DFT results

| compound | symmetry | theory | result |
|---|---|---|---|
| CaAg2Se2 | P-3m1 | r2SCAN meta-GGA | volume of the conventional unit cell (5 atoms) 115.8 Å³ |
| HfZrSi | P-62m, no. 189 | r2SCAN meta-GGA | conventional cell volume 173.8 Å³; number of atoms in the cell 9 |
| ordered Lu3Ga0.5Al0.5C | P4/mmm, no. 123 | PET-OMat-S (machine-learned potential) | cell volume V (10 atoms) 211.5 Å³; volume per atom 21.15 Å³ |
| Pd6Se | R-3m | r2SCAN meta-GGA | unit cell volume (hexagonal axes, 21 atoms) 323.1 Å³ |
| La2NiMnO6 | P2_1/m, no. 11 | r²SCAN+U | cell volume V 234.4 Å³; number of formula units Z 2 |
| Sr2Pb2ZrSnTi2O12 | I4mm, no. 107 | GGA-PBEsol | cell volume V (Z = 2) 519.8 Å³ |
| Rb4Br2IClF4 | Amm2 | GGA-PBEsol | cell volume V (24 atoms) 641.0 Å³ |
| SrBa2NSb | P4/mmm, no. 123 | r²SCAN+D3(BJ)-ATM | unit cell volume 156.5 Å³; number of formula units Z 1; volume per atom 31.29 Å³ |
| PbTe | Cmcm, no. 63 | rev-vdW-DF2 | volume of the conventional unit cell (Z = 4) 272.3 Å³; volume per atom 34.04 Å³ |
| TiSiSe2 | Pmm2, no. 25 | DFT-LDA | unit cell volume (4 atoms) 76.35 Å³ |
| MnAg2Au | I4/mmm, no. 139 | r2SCAN meta-GGA | volume of the unit cell 135.1 Å³; number of formula units Z 2 |
| PbZrNAs | P3m1, no. 156 | rev-vdW-DF2 | conventional cell volume 89.36 Å³; number of atoms in the cell 4; volume per atom 22.34 Å³ |
| HfNiH | P-1, no. 2 | r2SCAN meta-GGA | unit cell volume (12 atoms) 133.3 Å³ |
| Li3Lu2ScTe6 | P-31m, no. 162 | AM05 | unit cell volume 315.7 Å³; number of atoms in the cell 12 |
| Li4TiGeO6 | C2/c | r2SCAN meta-GGA | volume of the unit cell (Z = 4) 414.2 Å³; volume per atom 8.630 Å³ |
| face-centered cubic Au | - | r2SCAN meta-GGA | cell volume 70.14 Å³; number of atoms in the cell 4; volume per atom 17.54 Å³ |